compound, symmetry, method, onset of direct absorption at 1 per μm [eV], theoretical onset above band gap [eV], onset of direct absorption at 10 per μm [eV], direct absorption at 589 nm [per μm], efficiency of an ideal solar cell 0.5 μm thick by direct absorption [%]
Tl2Sr3I8, C2/m, r²SCAN+rVV10 shifted to the HSE06 gap, 4.54, 0.17, 4.72, 0.00, 0.0
Rb3In(IO3)6, P-1, r²SCAN shifted to the HSE06 gap, 4.42, 0.21, 4.90, 0.00, 0.0